DFT results

r²SCAN run on Sr-Pd-Cu-Bi compound Sr2Pd5Cu2Bi (space group P4/mbm) finished: energy above hull = 18 meV/atom, cohesive energy = 3.91 eV/atom, states at Fermi level = 0.20 per eV per atom, unenhanced Sommerfeld coefficient = 4.8 mJ/(mol K²), density = 9.21 g/cm³, formation energy with spin-orbit coupling = -0.473 eV/atom
r2SCAN+rVV10 run on indium antimonide In2Sb3 (space group R-3m) finished: energy above hull = 108 meV/atom, cohesive energy = 2.79 eV/atom, states at Fermi level = 0.38 per eV per atom, unenhanced Sommerfeld coefficient = 4.50 mJ/(mol K²), density = 6.89 g/cm³, formation energy with spin-orbit coupling = -0.052 eV/atom
r²SCAN run on W-Ni compound WNi2 (space group Immm) finished: energy above hull = 24 meV/atom, cohesive energy = 5.79 eV/atom, states at Fermi level = 0.58 per eV per atom, unenhanced Sommerfeld coefficient = 4.11 mJ/(mol K²), density = 13.77 g/cm³, formation energy with spin-orbit coupling = -0.025 eV/atom
r²SCAN run on barium lanthanum rhodium oxide BaLaRhO4 (space group I4mm) finished: energy above hull = 26 meV/atom, cohesive energy = 5.77 eV/atom, states at Fermi level = 0.03 per eV per atom, unenhanced Sommerfeld coefficient = 0.49 mJ/(mol K²), density = 7.22 g/cm³
r²SCAN run on La-Fe-Al compound La6Fe9Al5 (space group I4/mcm) finished: energy above hull = 35 meV/atom, cohesive energy = 4.38 eV/atom, states at Fermi level = 0.87 per eV per atom, unenhanced Sommerfeld coefficient = 40.8 mJ/(mol K²), density = 5.90 g/cm³
r²SCAN run on Mg-Co-In compound MgCoIn4 (space group I4/mcm) finished: energy above hull = 71 meV/atom, cohesive energy = 2.67 eV/atom, states at Fermi level = 0.50 per eV per atom, unenhanced Sommerfeld coefficient = 7.14 mJ/(mol K²), density = 7.05 g/cm³
r²SCAN run on cobalt telluride Co3Te4 (space group C2/m) finished: energy above hull = 52 meV/atom, cohesive energy = 3.41 eV/atom, states at Fermi level = 0.34 per eV per atom, unenhanced Sommerfeld coefficient = 5.60 mJ/(mol K²), density = 8.00 g/cm³, formation energy with spin-orbit coupling = -0.085 eV/atom
r²SCAN run on Ga-Al compound Ga3Al7 (space group C2/m) finished: energy above hull = 61 meV/atom, cohesive energy = 3.31 eV/atom, states at Fermi level = 0.36 per eV per atom, unenhanced Sommerfeld coefficient = 8.4 mJ/(mol K²), density = 4.07 g/cm³